DFT-r2SCAN predicts that pyrite-type plumbic oxide has a pressure derivative of the highest mode frequency of 5.9 cm-1/GPa, a Grueneisen coefficient of the highest-lying vibrational mode of 1.71, a lowest Grüneisen parameter among modes from 50 cm-1 upward of 0.2 and a K of 161 GPa. Experimentally, PbO2 (III) has a bulk modulus of 223 GPa.

DFT-r2SCAN predicts that Mg5Ru (space group C2/m, No. 12) has a C44 of 60.1 GPa, a C55 of 38.2 GPa, a C66 of 63.4 GPa, a C15 of -15.2 GPa, a C25 of -3.5 GPa and a C35 of 20.4 GPa.

r²SCAN+rVV10 predicts that Ba3As2S8 (space group P21/c, No. 14) has an average volume per atom of 26.8 Å³ per atom.

DFT-r2SCAN predicts that La2RhZn6 (space group P-3m1, No. 164) has a smallest zinc–zinc separation d_min of 2.60 angstrom, a NN Rh–Zn separation of 2.61 angstrom and a NN La–Zn separation of 3.09 angstrom.

TASK gives C6H3I3 (space group C2/c, No. 15) a theoretical lowest direct band-gap energy E_dir of 3.465 eV.

DFT-r2SCAN gives Ir3SiO8 (space group Immm) a D(E) averaged from about 0.4 eV below to about 0.4 eV above EF of 0.389 states/eV per atom.

r²SCAN+rVV10 gives glassy hafnium aluminum zirconium oxide (Hf0.67Al0.27Zr0.06O1.865) (remark: a learned potential made the glass; this method failed its lab check; its conductivities tend to be low) a kAF (T = 600 K) of 1.06 W/(m·K).

r²SCAN+rVV10 gives Sb(N3)3 (space group R-3) a mass density of 2.94 g/cm^3, an energy relative to competing phases of 614 meV/atom and an E_coh per atom of 4.02 eV atom⁻¹.

DFT-r2SCAN gives Fe18Al20Si (space group P2/m, No. 10) a largest site-resolved magnetic moment of 2.63 Bohr magnetons, a μ0M of 0.00 T, an absolute spin polarisation at the Fermi level of 0.00 % and an energetic preference for ferromagnetism over the lowest-lying alternative ordering of -30.8 meV per magnetic atom.

DFT-r2SCAN gives CsRbF3 (space group Cm) a ΔE to VB top of opposite spin of 0.01 eV.

r²SCAN+U predicts that Pu3F8 (space group Pm-3m, No. 221) has an unscreened intraband plasma energy of 0.60 eV, a lowest volume plasmon energy Ep of 0.64 eV, an onset of interband transitions of 3.34 eV, an optical transparency window width ΔE above the plasmon of 2.70 eV, a solar absorptance of an opaque sample of 93 % and a visible light transmittance of a 10 nm film of 97 %.

r²SCAN+SOC gives Co13Zn3 (space group Amm2, No. 38) a magnetic anisotropy constant K of 0.49 MJ/m³, a magnetic hardness parameter of 0.50, a theoretical (BH)_max of 490 kJ/m³ and a spin magnetization of 1.57 T.

r²SCAN+U gives Ni3Se4O10Cl2 (space group C2/m, No. 12) (at 300 K) a frequency ω at which the normalized cumulative κL of 100 nm grains reaches 50% of 49 1/cm.

DFT-r2SCAN gives Ca2LaCu4Ga2 (space group C2/m) a C11 of 94.4 GPa, a C12 of 37.9 GPa, a C13 of 47.0 GPa, a C22 of 127 GPa, a C23 of 54.5 GPa and a C33 of 97.9 GPa.

DFT-r2SCAN gives Ba3Ga2Sn4 (space group C2/m, No. 12) a bare plasma frequency ωpl of 1.31 eV, a vF,rms of 4.14 ×10⁵ m/s, a λ × ρ0 of 123 ×10⁻¹⁶ Ω m², an ωp,min of 1.16 eV, a highest plasma frequency ωp in any direction of 1.39 eV and a best-axis ρλ of 108 ×10⁻¹⁶ Ω m².

r²SCAN+rVV10 predicts that potassium trithiostannate (K2SnS3) (space group Pnma, No. 62) has a theoretical Eg^dir of 1.22 eV.

r²SCAN+rVV10 predicts that Pb3SnTe4 (space group P4/mmm, No. 123) (remark: In frozen waves, with the same functional and other k-points, the mode nearest to the one at 6i cm⁻¹ lies at 13, so that frequency is doubtful) has a percent expansion of the a axis for 1% volume expansion of 0.33 and an axial strain εc (%) at a volume strain of 1% of 0.34.

r²SCAN+SOC gives W2MoS6 (space group P3m1, No. 156) (remark: The undoped crystal's own electrons and holes change the coefficient by 10 μV/K or more up to 10¹⁸ per cm³ at 900 K, and the second set's often at heavier doping and lower temperature too. Those values hang on the gap, and on giving electrons and holes the same relaxation time. r2SCAN usually makes a gap too narrow. HSE06 gives these bands a gap of 1.35 eV) an undoped electrical conductivity over relaxation time along the a axis at 600 K of 0.00049 ×10¹⁸ per Ω m s and an undoped electrical conductivity over relaxation time along the a axis at 900 K of 0.021 ×10¹⁸ per Ω m s.

DFT-r2SCAN predicts that Sm2CdGe2 (space group P4/mbm, No. 127) has a smallest germanium–germanium separation d_min of 2.50 angstrom, a NN Cd–Ge separation of 2.95 angstrom and a NN Sm–Ge separation of 3.00 angstrom.

r²SCAN+rVV10 shifted to the HSE06 gap predicts that ordered Hg0.5Cd0.5S (space group R3m, No. 160) has a theoretical optical absorption onset relative to Eg of 0.02 eV, an absorption threshold for vertical transitions at α = 10 μm⁻¹ of 2.36 eV, a direct absorption coefficient at 589 nm of 8.5 per μm and an ideal PCE at 0.5 μm absorber thickness (direct transitions only) of 32.2 %.

r²SCAN+SOC gives valence-band holes in orthorhombic lanthanum disulphide (remark: The undoped crystal's own electrons and holes change the coefficient by 10 μV/K or more up to 10¹⁸ per cm³ at 900 K, and the second set's often at heavier doping and lower temperature too. Those values hang on the gap, and on giving electrons and holes the same relaxation time. r2SCAN usually makes a gap too narrow. HSE06 gives these bands a gap of 1.30 eV) a thermopower S with 1e+18 carriers/cm³ at 900 K of 464 μV K⁻¹, a thermopower S with 1e+19 carriers/cm³ at 900 K of 496 μV K⁻¹, a thermopower S with 1e+20 carriers/cm³ at 900 K of 301 μV K⁻¹ and a thermopower S with 1e+21 carriers/cm³ at 900 K of 107 μV K⁻¹.

r²SCAN+rVV10 predicts that BaSrMgSbP (space group Cmc21, No. 36) (at 300 K) has a κL along a of 4.2 W/(m·K), a b-direction phonon thermal conductivity kph of 1.8 W/(m·K) and a lattice part of the thermal conductivity along c of 2.5 W/(m·K).

DFT-r2SCAN predicts that Y6Co2Sb (space group Immm, No. 71) has a magnetization M of 0.00 Bohr magnetons per atom.

r²SCAN+rVV10 predicts that glassy Se-Sb (46 at.% Sb, balance Se) (remark: a learned potential made the glass) has a constant-volume specific heat (harmonic approximation, 100 K) of 0.197 J g⁻¹ K⁻¹, a constant-volume specific heat (harmonic approximation, 150 K) of 0.224 J g⁻¹ K⁻¹, a constant-volume specific heat (harmonic approximation, 200 K) of 0.236 J g⁻¹ K⁻¹, a constant-volume specific heat (harmonic approximation, 250 K) of 0.241 J g⁻¹ K⁻¹, a constant-volume specific heat (harmonic approximation, 300 K) of 0.245 J g⁻¹ K⁻¹ and a constant-volume specific heat (harmonic approximation, 400 K) of 0.248 J g⁻¹ K⁻¹.

RPA+ on r²SCAN's orbitals gives interstitial Pd (Pd_i) diffusion in zinc-blende ZnS (charge state 0) (remark: this method missed its lab check) a three-dimensional diffusion barrier of 0.44 eV.

DFT-r2SCAN predicts that a dilute Rh solute in Ti3B4 (space group Immm) (remark: it replaces Ti; with a chemical potential of -0.26 eV for the replaced atom) has a solution energy E_sol (elemental solute reference) of 0.26 eV.

PET-OMAD-S (machine-learned potential) gives Mo2Ru3 (space group P3m1, No. 156) (-0.75% uniaxial strain along [0001]) an energy relative to the unstrained structure of 1.039 meV/atom and a uniaxial stress (+ tensile, − compressive) of -3.098 GPa.

PET-OMat-S (machine-learned potential) predicts that Mg3RuRh2Sn3 (space group P-62m, No. 189) (remark: without LO-TO splitting) has a highest optical phonon frequency at Γ of 264 1/cm.

HSE12 gives La2NiO2 (space group I4/mmm, No. 139) a magnetization M of 0.20 Bohr magnetons per atom.

r²SCAN with HSE06 band edges predicts that Li_Sr in Sr3Sc2O6 (space group I4/mmm, No. 139) (site 4e at 0 0 0.18) (remark: further charges may be stable) has a zero-phonon line (ZPL) for electron capture at q = 0 of 3.42 eV, a reorganization energy for electron capture by the q = 0 defect of 0.94 eV, a mean phonon energy ħω for electron capture at q = 0 of 57 meV, a HR factor S, lower limit (e⁻ capture, charge state 0) of 16.4, a classical barrier for nonradiative electron capture in the 0 charge state of 1.65 eV and a PL peak position for radiative electron capture by the 0 charge state of 2.49 eV.

r²SCAN+rVV10 predicts that TlUOBr4 (space group C2/m, No. 12) has a formation enthalpy of -1.77 eV atom⁻¹.

r²SCAN+U predicts that KPb2MgZnV3O12 (space group I41/a, No. 88) has a mass density of 5.56 g/cm^3 and an energy relative to competing phases of 7 meV/atom.